{"compound": "Hf₄Sc₄Zr", "space_group": "C2/m", "method": "r²SCAN", "cell volume (Z = 2) [Å³]": 420.1, "volume per atom [Å³]": 23.34}
{"compound": "CuOSbTe", "space_group": "Pbcm", "method": "r²SCAN", "unit cell volume (32 atoms) [Å³]": 637.8, "volume per atom [Å³]": 19.93}
{"compound": "BC₃V₃", "space_group": "Imm2", "method": "HSE", "unit-cell volume [Å³]": 111.0, "number of formula units Z": 2}
{"compound": "Co₂Cu₇Fe₃", "space_group": "P-4m2", "method": "MACE-MPA-0 (machine-learned potential)", "volume of the conventional unit cell [Å³]": 143.3, "number of atoms in the cell": 12}
{"compound": "hexagonal WSi2", "space_group": "P6222", "method": "LDA", "volume of the conventional unit cell [Å³]": 117.7, "number of atoms in the cell": 9, "volume per atom [Å³]": 13.08}
{"compound": "Al₄Rh₂Ru", "space_group": "R3m", "method": "r²SCAN", "volume of the conventional unit cell (hexagonal axes, 21 atoms) [Å³]": 302.5}
{"compound": "B2 cobalt aluminide", "space_group": "Pm-3m", "method": "BEEF-vdW", "cell volume V [Å³]": 23.34, "number of formula units Z": 1}
{"compound": "CaBiBS4", "space_group": "C2/m", "method": "PET-OMAD-S (machine-learned potential)", "volume of the unit cell [Å³]": 627.9, "number of atoms in the cell": 28}
{"compound": "As₂TiZr", "space_group": "P6₃mc", "method": "GGA-PBEsol", "cell volume [Å³]": 146.4, "number of formula units Z": 2}
{"compound": "Hf6InSb", "space_group": "Pm-3", "method": "r²SCAN", "unit cell volume (Z = 1) [Å³]": 172.3}
{"compound": "AlInP₂", "space_group": "F-43m", "method": "PET-OMAD-S (machine-learned potential)", "conventional cell volume [Å³]": 1461, "number of formula units Z": 16, "volume per atom [Å³]": 22.83}
{"compound": "tin ditelluride (SnTe₂)", "space_group": "P6₃mc", "method": "SOGGA", "cell volume [Å³]": 177.7, "number of formula units Z": 2}
{"compound": "cubic BAs", "space_group": "F-43m", "method": "PET-OMAD-S (machine-learned potential)", "conventional cell volume (Z = 4) [Å³]": 109.1, "volume per atom [Å³]": 13.63}
{"compound": "GaIn₂P₂Sb", "space_group": "Cm", "method": "r²SCAN", "cell volume (Z = 2) [Å³]": 318.4}
{"compound": "silica (SiO₂)", "space_group": "P2₁/c", "method": "r²SCAN", "cell volume V [Å³]": 338.6, "number of atoms in the cell": 24}
{"compound": "AgAsSr", "space_group": "P6₃/mmc", "method": "HSE", "unit-cell volume [Å³]": 150.2, "number of atoms in the cell": 6, "volume per atom [Å³]": 25.04}
{"compound": "ordered HgS₀.₄Se₀.₆", "space_group": "R3m", "method": "HSE", "unit cell volume (hexagonal axes) [Å³]": 841.2, "number of atoms in the cell": 30}
{"compound": "ordered Hf₀.₅Zr₀.₅O₂", "space_group": "P-4m2", "method": "revPBE", "unit cell volume (6 atoms) [Å³]": 69.97, "volume per atom [Å³]": 11.66}
{"compound": "KNa2UBr6", "space_group": "R3", "method": "r2SCAN+U", "cell volume V (hexagonal axes, Z = 3) [Å³]": 1034}
{"compound": "AlCa₂ClO₃", "space_group": "P4/nmm", "method": "r2SCAN+rVV10", "cell volume [Å³]": 188.3, "number of atoms in the cell": 14}
{"compound": "GeHfMg₂O₆", "space_group": "R3", "method": "r²SCAN", "volume of the conventional unit cell (hexagonal axes) [Å³]": 314.0, "number of atoms in the cell": 30}
{"compound": "YRhAu2", "space_group": "I4/mmm", "method": "r²SCAN", "volume of the conventional unit cell (Z = 2) [Å³]": 145.4}
{"compound": "corundum-type indium oxide", "method": "GGA-PBE", "unit-cell volume (hexagonal axes, 30 atoms) [Å³]": 395.2}
{"compound": "ZrI4", "space_group": "P2/c", "method": "PET-OMAD-S+D3(BJ) (machine-learned potential)", "unit cell volume [Å³]": 353.3, "number of atoms in the cell": 10, "volume per atom [Å³]": 35.33}